## WV2IrO8 (Imm2), In_V defect (site 2 of 2), 1 in 6
DFT-r2SCAN results
near-Fermi-level density of states (DOS, window half-width ≈ 0.4 eV): 0.189 states/eV per atom
degree of spin polarisation around E_F: 76.17 %
net spin magnetization integrated over the cell: 7 μ_B
largest atomic spin magnetic moment: 1.442 μ_B